Simulation summary

compound & symmetry & case & theory & result \\
\hline
TlBi2O4Cl & P4/mmm & - & DFT (r2SCAN) & effective mass of electrons 0.32 m_e \\
Nb5Ta6Sb & Immm, no. 71 & - & DFT (r2SCAN) & Fermi-level density of states g(E_F) in the presence of SOC 1.08 per eV per atom \\
Ba3NaSbO6 & R-3c, no. 167 & - & DFT (r2SCAN) & V/N 16.6 A^3/atom \\
NiLuO3 & Imma, no. 74 & - & r2SCAN+U & electronic DOS at the Fermi energy 0.10 per eV per atom \\
ordered Mg0.5Hg0.5Se & P4/mmm, no. 123 & - & DFT (LDA) & mean density of states in a window of roughly ±0.4 eV centred on E_F 0.232 states/eV per atom; highest zone-center phonon frequency of the computed cell 188.3 cm-1 \\
GaFeGe & Fddd, no. 70 & - & DFT (r2SCAN) & J_s 0.52 T; spin polarization ratio at the Fermi level -18 % \\
Tl2MnBr4Cl & P4/mmm & - & r2SCAN+U+rVV10 & electronic DOS at the Fermi energy 0.16 per eV per atom \\
CdGe2Cl6 & C2/m, no. 12 & - & DD-RSH-CAM+SOC & computed band-gap energy 5.00 eV \\
Sn7Mg12Sr2 & P-6, no. 174 & - & DFT (r2SCAN) & shear modulus 27.6 GPa; modulus of elasticity in tension 69.0 GPa; Poisson ratio 0.25; crystallographic density D_x 4.03 g/cc; bulk modulus 45.7 GPa; universal elastic anisotropy (A_U) 0.25 \\
VTaSr2O6 & I4/m, no. 87 & - & r2SCAN+U & 5d orbital population per Ta atom (occupied states) 2.4; normalized first moment of the occupied Ta 5d projected density of states about the VBM -5.42 eV; 3d orbital population per V atom (occupied states) 3.1; normalized first moment of the occupied V 3d projected density of states about the VBM -2.41 eV; 2p orbital population per O atom (occupied states) 5.1; normalized first moment of the occupied O 2p projected density of states about the VBM -3.96 eV \\
LiPt4Sc5 & P4/mmm, no. 123 & (001)-plane biaxial strain: -0.8% & DFT (r2SCAN) & V/N 18.1 A^3/atom \\
ordered In0.25Ga0.75N & Cm, no. 8 & - & DFT (r2SCAN) & RMS atomic displacement (In, a axis, 298 K) 0.065 Å; √⟨u_b²⟩ of In at 298 K 0.065 Å; rms displacement of In along c at 298 K 0.064 Å; RMS atomic displacement (Ga, a axis, 298 K) 0.061 Å; √⟨u_b²⟩ of Ga at 298 K 0.061 Å; rms displacement of Ga along c at 298 K 0.061 Å \\